ZnBe3Se4 (space group P-43m) | AFQMC on cohesion (with the RPA's size correction) | cohesive energy by AFQMC: 3.74 eV per atom | share of the cohesive energy that comes from correlation: 31 %
CaMg2N2 (space group P-3m1) | AFQMC on cohesion (with the RPA's size correction) | cohesive energy by AFQMC: 3.89 eV per atom | share of the cohesive energy that comes from correlation: 45.1 %
Ca<sub>2</sub>IN (space group P6<sub>3</sub>/mmc) | AFQMC on cohesion (with the RPA's size correction) | cohesive energy by AFQMC: 3.843 eV per atom | share of the cohesive energy that comes from correlation: 43 %